Computed values

Ag₂CdGeTe₂Se₂ (#5), -0.75% biaxial strain in the (100) plane by DFT (PBEsol) => average volume per atom 28.1 Å³ per atom
cobalt tin antimonide (Co₃Sn₅Sb) (#10) by r2SCAN meta-GGA => magnetization M 0.00 μ_B/atom
Al(IO₃)₃ (#173), (11-20) surface plane, terminated by a half layer of Al, with O beneath, from the bulk band edges by HSE06 hybrid DFT => surface ionization energy 8.79 eV
cesium calcium copper fluoride (CsCaCuF₆) (#74) by r2SCAN meta-GGA => hole effective mass along c 7.7 m_e, b-axis hole effective mass 12 m_e
4H-SiC–a-Al₀.₅Ho₀.₅O₁.₂₉N₀.₁₄ interface by r2SCAN with hybrid band edges (remark: a learned potential made the glass; 4f levels left out) => VBO (barrier for holes from 4H-SiC into Al₀.₅Ho₀.₅O₁.₂₉N₀.₁₄) 1.50 eV
CN₂OS₂ (#19), at 1 GPa by rVV10 => frequency of the lowest Γ-point optical mode (negative values denote imaginary frequencies) 55.27 cm-1
niobium cobalt aluminum antimonide (Nb₂Co₂AlSb) (#122), at 300 K by r2SCAN meta-GGA => lattice thermal conductivity along the a axis within a single 100 nm grain 9.9 W m-1 K-1, phonon thermal conductivity in the b direction inside one 100 nm grain 9.9 W m-1 K-1, lattice contribution to the thermal conductivity along c within one grain of size 100 nm 8.4 W m-1 K-1
intermetallic MgZr₂Nb (#123) by r2SCAN meta-GGA => worst-axis ρ0λ 16.9 ×10⁻¹⁶ Ω m²
marcasite-type NiSe₂ (#58) by HSE06 hybrid DFT => theoretical VBM–CBM gap 1.29 eV
CaSc₂O₄(001) (Pnma)/YOF(0001) (R-3m) by r2SCAN+rVV10 => ideal work of separation 1.05 J/m2, shortest nearest-neighbour distance across the interface 2.10 angstrom, dipole-induced potential shift at the interface 0.17 eV
Nb₄GeB₂P (#187) by r2SCAN meta-GGA => CIE L* 76, CIELAB a* 3, colour coordinate b* 5, C* value in CIELAB color space 6
intermetallic CaZnGa₃ (#107), (110) surface plane by r2SCAN meta-GGA => E_vac − EF 3.80 eV